Formula	Space group	System	Theory	Median mean free path (MFP) of heat-conducting phonons [nm]	Median group velocity of heat-carrying phonons [km/s]	Median phonon lifetime (heat-carrying modes) [ps]
LaIrO$_{3}$	No. 62	absolute temperature 300 K	DFT-r2SCAN	26	2.5	8.7
La$_{2}$PN	No. 13	absolute temperature 300 K	DFT-r2SCAN	42	2.2	19
BaZnB$_{2}$O$_{5}$	No. 5	absolute temperature 300 K	DFT-r2SCAN	25	2.7	7.4
Co$_{2}$Mn$_{3}$O$_{8}$	No. 31	absolute temperature 600 K	r²SCAN+U	32	3.9	7.5
6H-Ba$_{3}$CoSb$_{2}$O$_{9}$	-	absolute temperature 300 K	r²SCAN+U	5.6	2.3	2.7
Nb$_{3}$Si$_{2}$	No. 127	absolute temperature 600 K	DFT-r2SCAN	38	3.2	13
Cs$_{2}$CeBr$_{4}$Cl$_{2}$	No. 12	absolute temperature 300 K	r²SCAN+rVV10	3.4	1.2	2.6
Hf$_{2}$TiPt$_{4}$Sb$_{4}$	No. 121	absolute temperature 600 K	DFT-r2SCAN	55	2.1	21
Cu$_{2}$FeGeS$_{4}$	No. 121	absolute temperature 300 K	DFT-r2SCAN	170	2.7	59
CrRhBr6	C2	at 300 K	r²SCAN+U+rVV10	36	1.8	18
sodium tetrachloropalladate (Na$_{2}$PdCl$_{4}$)	No. 130	absolute temperature 300 K	DFT-r2SCAN	15	1.6	8.1
CdIn$_{4}$P$_{4}$Se	No. 160	absolute temperature 600 K	r²SCAN+rVV10	40	2.1	20
ZnSiAsP	No. 24	absolute temperature 300 K	DFT-r2SCAN	310	3.1	80
Ca$_{6}$HfO$_{8}$	No. 225	absolute temperature 600 K	DFT-r2SCAN	22	3.8	5.1
BaFe$_{4}$O$_{7}$	No. 176	absolute temperature 300 K	r²SCAN+U	37	3.0	13
10H-silicon carbide	No. 156	absolute temperature 600 K	DFT-r2SCAN	110	6.6	17
δ-strontium metasilicate	-	absolute temperature 600 K	DFT-r2SCAN	14	2.7	4.7
YOF	Pnma	at 300 K	DFT-r2SCAN	20	3.5	5.1
V(CO3)2	P21/c	at 600 K	r²SCAN+U	3.6	3.3	1.1
cadmium indium sulfide (CdIn$_{2}$S$_{4}$)	No. 227	absolute temperature 300 K	DFT-r2SCAN	160	2.6	69
AgSnTeO$_{6}$	No. 15	absolute temperature 600 K	DFT-r2SCAN	18	2.5	7.5
PdSnF6	P-31c	at 600 K	DFT-r2SCAN	9.3	2.0	4.2
AuGaS$_{2}$	No. 9	absolute temperature 600 K	DFT-r2SCAN	30	1.6	16
ThPo2Br2	C2/m	at 300 K	r²SCAN+rVV10	20	1.2	15
indium monosulfide (InS)	No. 12	absolute temperature 600 K	r²SCAN+rVV10	16	2.1	6.6
MgO	Ibam	at 300 K	DFT-r2SCAN	91	5.1	16
AgNiAuO$_{4}$	No. 74	absolute temperature 300 K	r²SCAN+U	17	1.9	6.9
Sr$_{2}$MgBiSb	No. 36	absolute temperature 600 K	r²SCAN+rVV10	10	1.6	5.7
LiMn4O8	P212121	at 600 K	r²SCAN+U	45	4.0	11
Gd$_{3}$AlO$_{6}$	No. 36	absolute temperature 300 K	DFT-r2SCAN	59	2.8	18
Zn$_{3}$GaRhO$_{6}$	No. 160	absolute temperature 600 K	DFT-r2SCAN	29	3.1	9.3
LiCaGaN2	P21/c	at 300 K	DFT-r2SCAN	61	4.4	12